Calculated properties

- C1 Si2 Ti6 [P-62m, no. 189]: PBEsol resistivity at 300 K of a square wire 8 nm wide 13.7 μΩ cm
- As2 Se1 Y3 [Immm, no. 71]: PBEsol resistivity at 300 K of a square wire 8 nm wide 30.5 μΩ cm